{"formula": "In₂SSe₂", "sg": "I4₁md", "xc": "r2SCAN and r2SCAN+rVV10", "highest polar LO phonon frequency [1/cm]": 359}
{"formula": "Bi₂CrInO₆", "sg": "P2₁/c", "xc": "r2SCAN+U and HSE06", "highest polar LO phonon frequency [1/cm]": 621}
{"formula": "F₆SrZn", "sg": "P1̄", "xc": "r2SCAN and HSE06", "highest polar LO phonon frequency [1/cm]": 508}
{"formula": "Ga₂SSi", "sg": "I4̄2d", "xc": "DFT (r2SCAN)", "highest polar LO phonon frequency [1/cm]": 418}
{"formula": "Nd₂O₃", "sg": "P3̄m1", "xc": "DFT (r2SCAN)", "highest polar LO phonon frequency [1/cm]": 590}
{"formula": "BSe₃Sn", "sg": "P1", "xc": "r2SCAN and r2SCAN+rVV10", "highest polar LO phonon frequency [1/cm]": 649}
{"formula": "HLa₂LiO₃", "sg": "Immm", "xc": "DFT (r2SCAN)", "highest polar LO phonon frequency [1/cm]": 1365}